{"compound": "Rb4Y3PuO8", "space_group": "R-3m", "method": "DFT-HSE06", "calculated band gap [eV]": 2.1}
{"compound": "BaSrMgAsP", "space_group": "Cmc21", "method": "r2SCAN+rVV10", "energy above hull [meV/atom]": 57, "cohesive energy [eV/atom]": 3.74, "density [g/cm³]": 4.04}
{"compound": "BaMo0.7Zr0.3(PO4)2", "space_group": "P-1, #2", "system": "chemically disordered alloy", "method": "DFT-HSE06", "calculated band gap [eV]": 2.1}
{"compound": "Ca2Pt3GaAl4", "space_group": "P-4m2, #115", "method": "DFT-r2SCAN", "reflectance (450 nm) [%]": 64, "reflectance (550 nm) [%]": 70, "reflectance (633 nm) [%]": 69, "reflectance (650 nm) [%]": 69}
{"compound": "La2Ti2O5Se2", "space_group": "C2/m, #12", "system": "T/K = 300", "method": "DFT-r2SCAN", "lattice thermal conductivity [W/(m K)]": 3.6, "isotopically pure lattice thermal conductivity [W/(m K)]": 3.6, "lattice thermal conductivity in 100 nm grains [W/(m K)]": 2.7, "lattice thermal diffusivity [mm²/s]": 1.7, "isochoric heat capacity [MJ/(m³ K)]": 2.03, "heat capacity weighted anharmonic linewidth percent of frequency": 4.2}
{"compound": "cubic perovskite SrNbO3(100) surface", "space_group": "Pm-3m, #221", "system": "SrO-terminated, with NbO2 beneath", "method": "DFT-r2SCAN", "work function [eV]": 1.7}
{"compound": "Ag2NiPdO4", "space_group": "P2/m, #10", "system": "T/K = 600", "method": "r2SCAN+U", "lattice thermal conductivity [W/(m K)]": 9.5, "isotopically pure lattice thermal conductivity [W/(m K)]": 9.6, "lattice thermal conductivity in 100 nm grains [W/(m K)]": 6.8, "lattice thermal diffusivity [mm²/s]": 3.0, "isochoric heat capacity [MJ/(m³ K)]": 3.12, "heat capacity weighted anharmonic linewidth percent of frequency": 2.4}
{"compound": "F-43m CdTe(110) on Pnma Ca3AsN(001), fit 2", "method": "r2SCAN+rVV10 with HSE06 band edges", "valence offset (film less substrate) [eV]": -1.04, "conduction offset (film less substrate) [eV]": -1.37}
{"compound": "C2H12FN6O3P", "space_group": "Cm, #8", "method": "r2SCAN+rVV10", "energy above hull [meV/atom]": 12, "cohesive energy [eV/atom]": 4.21, "density [g/cm³]": 1.53}
{"compound": "HfNb3V2N6", "space_group": "P3m1, #156", "method": "DFT-r2SCAN", "lattice constant a [Å]": 2.936, "lattice constant c [Å]": 16.28, "density [g/cm³]": 8.790, "mean distance to the nearest neighbour [Å]": 2.150}
{"compound": "Mg3TiO2(BO3)2", "space_group": "Pmc21, #26", "system": "mobile holes (h⁺)", "method": "HSE06 with spin–orbit coupling", "remark": "The holes are so heavy that they may hop rather than move in bands, which the calculation assumes", "highest power factor over relaxation time (300 K) [×10¹⁰ W/(m K² s)]": 11, "highest power factor over relaxation time (600 K) [×10¹⁰ W/(m K² s)]": 12, "highest power factor over relaxation time (900 K) [×10¹⁰ W/(m K² s)]": 11}
{"compound": "K2La2PaSe6", "space_group": "C2/m, #12", "method": "r2SCAN+rVV10", "electron density of states mass [m_e]": 5.1, "effective density of conduction states at 300 K [per cm³]": 2.9e+20, "distance to the next conduction band of its spin [eV]": 0.00, "distance to the conduction bottom of the other spin [eV]": 0.11, "hole density of states mass [m_e]": 13, "effective density of valence states at 300 K [per cm³]": 1.2e+21}
{"compound": "Y2Co17", "space_group": "R-3m", "method": "DFT-r2SCAN", "formation energy [eV/atom]": -0.1}
{"compound": "K2AuSb", "space_group": "Cmcm, #63", "method": "r2SCAN+rVV10", "gap slope with pressure [meV/GPa]": 2.5, "calculated gap slope with log volume [eV]": -0.05, "calculated least direct gap slope with log volume [eV]": 0.16, "hydrostatic bulk modulus [GPa]": 19.9}
{"compound": "NaK2I3", "space_group": "C2/m", "method": "DFT-PBEsol", "mean electronic relative permittivity": 3.120, "long-wavelength refractive index (mean over directions)": 1.766}
{"compound": "SnB5O7F3(010) surface", "space_group": "Cmc21, #36", "system": "terminated by 2 F, with F beneath, from the bulk band edges", "method": "DFT-HSE06", "surface ionization energy [eV]": 8.5}
{"compound": "YFe2Si2", "space_group": "I4/mmm, #139", "method": "DFT-r2SCAN", "percent change of axes for 1 percent of volume (a)": 0.35, "percent change of axes for 1 percent of volume (c)": 0.31}
{"compound": "AgCuCdSiSe4", "space_group": "I-4", "system": "Sr on Ag's site, in the growth that favours it most", "method": "r2SCAN with HSE06 band edges", "formation energy with Fermi level in mid gap [eV]": 1.56}
{"compound": "Cu2MgSiSe4", "space_group": "Pmn21, #31", "system": "P atom occupying a Si lattice site", "method": "r2SCAN with HSE06 band edges", "zero phonon line (hole capture at charge 0) [eV]": 1.07, "relaxation energy (hole capture at charge 0) [eV]": 0.24, "mean phonon energy (hole capture at charge 0) [meV]": 22, "lower bound on the Huang Rhys factor (hole capture at charge 0)": 10.6, "classical barrier to nonradiative capture (hole capture at charge 0) [eV]": 0.73, "emission peak if radiative (hole capture at charge 0) [eV]": 0.83}
{"compound": "N in place of Si at the interface of NiSi(101) on Si(111)", "system": "1.95×10¹⁴ per cm²", "method": "DFT-HSE06", "remark": "another sort of site lies lower; an idealized interface; the same calculation in r2SCAN failed its lab check", "electron barrier [eV]": 0.81, "hole barrier [eV]": 0.35}
{"compound": "CaNbWO6", "space_group": "Pc, #7", "method": "r2SCAN+U", "field gradient Vzz (Ca) [×10²¹ V/m²]": 2.75, "field gradient's asymmetry (Ca)": 0.81, "quadrupole coupling size (Ca) [MHz]": 2.71, "highest NQR line (Ca) [MHz]": 0.540, "field gradient Vzz (Nb) [×10²¹ V/m²]": -8.19, "field gradient's asymmetry (Nb)": 0.16}
{"compound": "FeSbSe", "space_group": "P21/c", "system": "-1.2% biaxial strain in the (001) plane", "method": "DFT-PBEsol", "hole mass (harmonic mean over directions) [m_e]": 0.732, "energy relative to the unstrained cell [meV/atom]": 5.206, "mean in-plane stress, positive in tension [GPa]": -3.986}
{"compound": "Ca3SbBO3", "space_group": "P63/mmc, #194", "system": "antimony-121 Mössbauer spectra", "method": "DFT-r2SCAN", "isomer shift against InSb (Sb) [mm/s]": 1.93, "quadrupole coupling (Sb) [mm/s]": 1.80, "field gradient Vzz (Sb) [×10²¹ V/m²]": -4.11, "field gradient's asymmetry (Sb)": 0.00}
{"compound": "BaGe2P2", "space_group": "P42mc, #105", "system": "n-type carriers", "method": "r2SCAN with spin–orbit coupling", "remark": "The undoped crystal's own electrons and holes change the coefficient by 10 μV/K or more up to 10¹⁸ per cm³ at 900 K, and the second set's often at heavier doping and lower temperature too. Those values hang on the gap, and on giving electrons and holes the same relaxation time. r2SCAN usually makes a gap too narrow. HSE06 gives these bands a gap of 1.25 eV", "highest power factor over relaxation time (with a coefficient of at least 100 microvolt per K, 300 K) [×10¹⁰ W/(m K² s)]": 13}
{"compound": "TiTaGeC", "space_group": "P63mc", "method": "DFT-r2SCAN", "absorption of a small sphere in water (400 to 700 nm) [μm²/μm³]": 15, "absorption of a small sphere in water (700 to 1350 nm) [μm²/μm³]": 5.8}
{"compound": "NpNi2Si2", "space_group": "I4/mmm", "system": "+2.25% biaxial strain in the (110) plane, other dimensions held", "method": "DFT-r2SCAN", "magnetic moment [μB/atom]": 0.1}
{"compound": "Ag2MgSiTe4", "space_group": "I-42m, #121", "system": "temperature: 300", "method": "Boltzmann equation in PBEsol", "mean lattice thermal conductivity at 300 K by the Boltzmann equation in PBEsol [W/(m K)]": 1.09, "lattice thermal conductivity in its worst direction at 300 K by the Boltzmann equation in PBEsol [W/(m K)]": 0.85, "ratio of the best direction's lattice thermal conductivity to the worst's at 300 K by the Boltzmann equation in PBEsol": 1.43, "mean width of the phonons, as a share of their frequency, at 300 K by the Boltzmann equation in PBEsol [%]": 3.73, "share of the lattice thermal conductivity that is tunnelling between modes at 300 K by the Boltzmann equation in PBEsol [%]": 8.25}
{"compound": "NaMoO3F", "space_group": "P21/m", "method": "DFT-r2SCAN", "quadrupole coupling size (Mo) [MHz]": 4.40, "highest NQR line (Mo) [MHz]": 1.17, "field gradient Vzz (F) [×10²¹ V/m²]": 5.99, "field gradient's asymmetry (F)": 0.01}
{"compound": "La6FeBr10", "space_group": "P41, #76", "method": "r2SCAN+rVV10", "electron mass (in the ab plane) [m_e]": 7.7, "electron mass (along c) [m_e]": 3.6}
{"compound": "Ti2Se", "space_group": "P63/mmc, #194", "system": "using the Zr2Se cell parameters", "method": "MACE-MPA-0 (machine-learned potential)", "lowest optical phonon at the zone centre (negative if imaginary) [cm⁻¹]": 44.84}
{"compound": "Ho2Zn17", "space_group": "R-3m, #166", "method": "DFT-r2SCAN", "states at the Fermi level per eV per atom of its element (Ho 5d)": 0.65, "states at the Fermi level per eV per atom of its element (Zn 3d)": 0.006}
{"compound": "Hf2GaB", "space_group": "R3m, #160", "method": "DFT-r2SCAN", "density of states within about 0.4 eV of the Fermi level [states/eV per atom]": 0.676}